Computed values

formula  symmetry  method  remark  result
CuBSSe  Cc  PET-OMAD-S (machine-learned potential)  -  conventional cell volume 241.1 Å³; number of formula units Z 4; volume per atom 15.07 Å³
ordered Ta0.5Nb0.5P  Pc  PET-OMat-S+D3(BJ) (machine-learned potential)  -  conventional cell volume (8 atoms) 124.3 Å³
Pb2CN2Cl2  C2/m  PBEsol  -  conventional cell volume 291.2 Å³; number of atoms in the cell 14
CuAgCdGeSe2Te2  P1  PET-MAD-S 1.6 (machine-learned potential)  -  conventional cell volume 219.5 Å³; number of atoms in the cell 8
Sn2SeTe  Pmm2  r²SCAN+rVV10+SOC  -  conventional cell volume 119.2 Å³; number of formula units Z 1
Ca3MnFe2O8  P21  r²SCAN+U  -  conventional cell volume (28 atoms) 326.5 Å³
RuSeTe  P213  PBEsol  -  conventional cell volume (Z = 4) 232.9 Å³
Ba2Ge  Pnma  r²SCAN+rVV10  -  conventional cell volume (Z = 4) 456.8 Å³
Bi2CS  Cm  SevenNet-l3i5 (machine-learned potential)  doubtful: this method may have relaxed the cell to another structure than the given one  conventional cell volume 169.6 Å³; number of formula units Z 2; volume per atom 21.20 Å³
ScInSeBr2  Pnma  r²SCAN+rVV10  -  conventional cell volume (20 atoms) 562.2 Å³
Zr4NiZn  I422  r2SCAN  -  conventional cell volume 229.4 Å³; number of atoms in the cell 12
In4PAsSb2  Pmm2  PET-OMat-S (machine-learned potential)  -  conventional cell volume (8 atoms) 256.9 Å³